With HSE, we obtain for In₃Se₂S₂ [C2/m] a volume per atom of 24 Å^3/atom.